Calculations on tetragonal FeNiSn<sub>2</sub>V<sub>2</sub>(1 1 0) (space group I-42d) (thickness t = 6.1 Å) with PBEsol+DMFT yield a γ<sub>el</sub> of 51.618 mJ/(mol K²).

Calculations on a 2D sheet of CoSe (untwisted bilayer, Se facing a hollow of the other layer) with PBEsol+DMFT yield a γ<sub>el</sub> of 6.322 mJ/(mol K²).

Calculations on Hf4CrN4 (space group I4/m) (on the lattice of Hf4TiN4) with PBEsol+DMFT yield a γ<sub>el</sub> of 18.198 mJ/(mol K²).

Calculations on hexagonal Cu<sub>2</sub>Hf<sub>3</sub>PdZn<sub>3</sub> (space group P-62m) with PBEsol+DMFT yield a γ<sub>el</sub> of 12.672 mJ/(mol K²).

Calculations on cubic Co<sub>4</sub>TaZr (space group F-43m) with PBEsol+DMFT yield a γ<sub>el</sub> of 31.476 mJ/(mol K²).

Calculations on cubic Nb<sub>6</sub>NiRh (space group Pm-3) with PBEsol+DMFT yield a γ<sub>el</sub> of 12.168 mJ/(mol K²).

Calculations on YCo2Si2 (space group I4/mmm) (at 5 GPa) with PBEsol+DMFT yield a γ<sub>el</sub> of 7.670 mJ/(mol K²).

With PBEsol+DMFT, we obtain for monoclinic Co<sub>5</sub>Ir<sub>2</sub>PtRu<sub>2</sub> (space group C2/m) a γ<sub>el</sub> of 71.33 mJ/(mol K²).